YbF2 (ytterbium(II) fluoride) in P4_2/mnm was studied in hybrid DFT (HSE06), where its calculated E_gap equals 1.41 eV.
MnCoGe in P4/nmm was studied in DFT (r2SCAN), where its average volume per atom equals 13.7 Å³ per atom.
Within PBEsol+DMFT, NbNiGe in I4/mmm is found to have a largest long-lived d-shell local moment in the paramagnetic state of 0.117 μ_B, an instantaneous d-shell moment (maximum over sites) of 1.736 μ_B and a quasiparticle mass enhancement of 1.339.
Ga1 N5 O14 in C2 was studied in r2SCAN+rVV10, where its B/G equals 2.32, its longitudinal sound velocity equals 3.57 km s⁻¹, its sound velocity vT (shear mode) equals 1.87 km s⁻¹, its average acoustic velocity equals 2.09 km s⁻¹, its characteristic Debye temperature Θ equals 271 K and its minimum phonon thermal conductivity equals 0.77 W/(m K).
Within DFT (r2SCAN), Mg3HfIr4 in P4/mmm is found to have a reflectance (λ = 450 nm) of 51 %, a reflectance (λ = 550 nm) of 61 %, a reflectance (λ = 633 nm) of 57 % and a reflectance (λ = 650 nm) of 56 %.
an Au2 Nb1 Zn3(101) slab in P4/mmm (thickness t = 11.1 Å) was studied in HISS (remark: doubtful: it includes the strain energy of another functional's geometry), where its surface energy σ equals 1.41 J/m^2.
Within r2SCAN + spin-orbit coupling, DyRh3C in Pm-3m (remark: The undoped crystal's own electrons and holes change the coefficient by 10 μV/K or more up to 10²⁰ per cm³ at 300 K, up to 10²⁰ at 600 K and up to 10²¹ at 900 K, and the second set's often at heavier doping and lower temperature too. Those values, of which some even have their sign reversed, hang on the overlap, and on giving electrons and holes the same relaxation time. r2SCAN can close a real gap. In the DFT code and without spin-orbit coupling, HSE06 gives these bands no gap) is found to have an intrinsic S at T = 300 K (DOS scattering model) of 10 uV/K, an intrinsic S at T = 600 K (DOS scattering model) of 29 uV/K and an intrinsic S at T = 900 K (DOS scattering model) of 26 uV/K.
Within PET-OMat-S (machine-learned potential), Nb1 Si4 Ti2 V1 in Pmmm ((010) in-plane biaxial strain of -1.5%) is found to have an average volume per atom of 14.4 Å³ per atom.